According to SevenNet-l3i5 (machine-learned potential), SnCd2Se2Te (space group P-3m1) has a cell volume (Z = 1) of 160.8 Å³ and a volume per atom of 26.81 Å³. According to r2SCAN, Pd8GaBi2 (space group C2/m) has a unit cell volume (22 atoms) of 372.9 Å³. At the HSE06 level, LaRhAs (space group I41md) shows a unit cell volume of 261.1 Å³ and a number of atoms in the cell of 12. At the PBE+D3 level, HgIn2Te4 (space group I-42m) shows a unit cell volume (Z = 2) of 482.7 Å³ and a volume per atom of 34.48 Å³. According to PET-OMAD-S (machine-learned potential), NbW (space group R-3m) has a volume of the conventional unit cell (hexagonal axes, Z = 12) of 396.4 Å³. According to PBEsol, La2Y3GaSe4 (space group Cm) has a unit cell volume (Z = 2) of 505.6 Å³. At the HSE06 level, AgMg2AlTe4 (space group I-4) shows a cell volume V of 516.6 Å³, a number of formula units Z of 2 and a volume per atom of 32.29 Å³. At the r2SCAN+rVV10 level, Sr2LaYSe4 (space group P2/m) shows a volume of the unit cell of 221.8 Å³ and a number of formula units Z of 1. At the HSEsol+SOC level, SrMgAu2Sn2 (space group P-3m1) shows a cell volume V of 139.0 Å³, a number of formula units Z of 1 and a volume per atom of 23.17 Å³. According to rSCAN, NiAs-type MgSe (space group P6_3/mmc) has a conventional cell volume of 81.62 Å³ and a number of atoms in the cell of 4. At the PET-OMat-S (machine-learned potential) level, rock-salt PbS shows a unit cell volume (8 atoms) of 216.4 Å³ and a volume per atom of 27.05 Å³. At the r2SCAN level, NiAuCrS3 (space group P3m1) shows a volume of the unit cell (6 atoms) of 104.6 Å³. At the PBEsol level, CsAgHg2Si2Te6 (space group P-1) shows a unit cell volume of 874.8 Å³ and a number of atoms in the cell of 24. At the PBE+D3(BJ) level, PbMnI4 (space group R-3m) shows a cell volume (hexagonal axes) of 657.8 Å³ and a number of formula units Z of 3. At the r2SCAN+D3(BJ) level, Sn5SiP6 (space group Cm) shows a unit-cell volume of 611.5 Å³ and a number of atoms in the cell of 24. According to r2SCAN, Mg2MnFe3 (space group P6_3/mmc) has a unit cell volume (Z = 2) of 177.0 Å³. At the MACE-MPA-0+D3(BJ) (machine-learned potential) level, BaPbZr2O6 (space group Imm2) shows a unit cell volume of 295.8 Å³ and a number of atoms in the cell of 20. At the LDA level, AgZn2InSe4 (space group Pm) shows a conventional cell volume (Z = 1) of 192.3 Å³. At the PBE+D3(BJ) level, Hf3Zr4TaS16 (space group P3m1) shows a unit cell volume of 509.6 Å³, a number of atoms in the cell of 24 and a volume per atom of 21.23 Å³. At the PBEsol level, HfTi3N4 (space group R-3m) shows a unit cell volume (hexagonal axes) of 236.2 Å³ and a number of formula units Z of 3. At the PET-OMat-S (machine-learned potential) level, ZrTiCoIn (space group P4mm) shows a cell volume of 70.85 Å³ and a number of formula units Z of 1. At the PBE+U level, BaTa2V2O11 (space group R-3m) shows a unit-cell volume (hexagonal axes) of 781.4 Å³ and a number of formula units Z of 3. At the SevenNet-0 (machine-learned potential) level, Ba3Lu4O9 (space group R32) shows a unit-cell volume (hexagonal axes, 48 atoms) of 786.8 Å³. According to r2SCAN, NbVMnNi9 (space group R3m) has a cell volume V (hexagonal axes, Z = 3) of 409.3 Å³. At the PBEsol level, Mo2Ti3N5 (space group I4/mmm) shows a unit cell volume of 190.8 Å³ and a number of atoms in the cell of 20. At the HSE06 level, Pd2PtCu2 (space group Pm) shows a conventional cell volume (Z = 2) of 139.1 Å³. According to HSE06+D3(BJ), Al5GaSe6 (space group Cm) has a unit cell volume of 572.2 Å³, a number of formula units Z of 2 and a volume per atom of 23.84 Å³. According to PET-OMAD-S (machine-learned potential), chalcopyrite AgAlSe2 (space group I-42d) has a unit cell volume (Z = 4) of 385.2 Å³. According to r2SCAN, CoNi2In2 (space group P3m1) (remark: doubtful) has a cell volume (Z = 1) of 78.94 Å³. According to BEEF-vdW, AgSnGaF6 (space group P3) has a volume of the unit cell of 143.4 Å³ and a number of formula units Z of 1. At the PBEsol level, CSiO4 (space group P-3m1) shows a unit cell volume of 164.5 Å³ and a number of atoms in the cell of 12. At the r2SCAN level, Th2USb2As3 (space group P4/nmm) shows a unit cell volume (16 atoms) of 427.4 Å³.